First-principles data

Cl2KNa in P-3m1 by PET-OMat-S (machine-learned potential) → unit-cell volume 110.3 Å³, number of formula units Z 1
NbPd4Pt in Cmmm by HSEsol → unit-cell volume (Z = 2) 177.5 Å³
Ca23InO48PaW7 in P1 by r2SCANh → unit-cell volume (Z = 1) 1037 Å³
InS6Sc3 in R3 by r2SCAN+rVV10 → unit-cell volume (hexagonal axes, 30 atoms) 637.5 Å³